Computed values

Crystal  Symmetry  Functional  Result
Na2Au3Ge  R-3m  r2SCAN meta-GGA  volume of the conventional unit cell (hexagonal axes, 18 atoms) 353.2 Å³
Cd5S3SeTe  R3m  GGA-PBEsol  volume of the conventional unit cell (hexagonal axes) 649.4 Å³; number of formula units Z 3
ordered Zr0.5Ti0.5Ge2  No. 38  GGA-PBEsol  volume of the conventional unit cell 200.7 Å³; number of atoms in the cell 12; volume per atom 16.72 Å³
SrLu2Se4  No. 62  r²SCAN+rVV10  volume of the conventional unit cell 740.0 Å³; number of atoms in the cell 28; volume per atom 26.43 Å³
tetragonal CrB  -  MACE-MPA-0 (machine-learned potential)  volume of the conventional unit cell 131.5 Å³; number of formula units Z 8; volume per atom 8.221 Å³
beta-As2Te3  No. 166  DFT-LDA  volume of the conventional unit cell (hexagonal axes, 15 atoms) 397.9 Å³
Na4NbB3N6  Im-3m  r2SCAN meta-GGA  volume of the conventional unit cell (Z = 2) 327.0 Å³
NbTaW2Si2  Fmm2  OFR2  volume of the conventional unit cell (24 atoms) 361.6 Å³; volume per atom 15.07 Å³